monoclinic Ga2SeS in P2/m (-0.5% uniaxial deformation along [010]) was studied in PBEsol, where its electron effective mass m* equals 0.36 mₑ. Within r²SCAN+U, V6O7F5 in P1 is found to have a V 3d electron count per atom (filled states) of 3.1, a vanadium 3d band centre (filled states only, valence band top at zero) of -2.95 eV, an O 2p electron count per atom (filled states) of 4.9, an oxygen 2p band centre (filled states only, valence band top at zero) of -4.53 eV, a F 2p electron count per atom (filled states) of 5.6 and a fluorine 2p band centre (filled states only, valence band top at zero) of -6.93 eV. Within r2SCAN, tetragonal Y2MgAu3Al4 in P-4m2 is found to have a calculated bandgap energy of 0.00 eV. Within r2SCAN, cubic Ba3GeO5 in P-43m is found to have a conduction-band Fröhlich electron–phonon coupling constant of 2.64, a polaron binding energy E_pol (electron) of 123 meV, an e⁻ polaron eff. mass of 0.71 mₑ, a hole Fröhlich parameter αh of 6.19 and an average LO phonon energy of 45 meV. Within HSE06@PBE, orthorhombic PbSnS2 in Amm2 (using the PbSnSe2 cell parameters) is found to have a calculated bandgap energy of 1.48 eV. In the lab, unstrained PbSnS2 (Pnma) shows an optical gap of 1.05 eV. monoclinic Li2AuNpO6 in C2/m was studied in r2SCAN, where its electric field gradient (EFG) Vzz at lithium nuclei equals 0.127 ×10²¹ V/m², its magnitude of the Li quadrupole coupling constant equals 0.123 MHz and its max. NQR freq. (Li) equals 0.062 MHz. tetragonal Na2HgO2 in I4/mmm (-0.5% uniaxial deformation along [100]) was studied in PBEsol, where its lowest Γ-point phonon frequency excluding acoustic modes (imaginary reported as negative) equals 102.3 cm^-1, its average lattice thermal conductivity at room temperature equals 5.258 W m⁻¹ K⁻¹, its phonon thermal conductivity κph in the plane normal to c at room temperature equals 4.554 W m⁻¹ K⁻¹, its lattice thermal conductivity κL along c at room temperature equals 6.667 W m⁻¹ K⁻¹ and its mean κ_lat of the monoisotopic crystal at room temperature equals 5.291 W m⁻¹ K⁻¹. Br on S's site in Nb2S9 in P-1 (site 2i at 0.4 0.09 0.21) was studied in r²SCAN+rVV10 with HSE06 band edges, where its acceptor level (0/-1) above Ev equals 0.69 eV and its acceptor level (0/-1) below Ec equals 1.35 eV.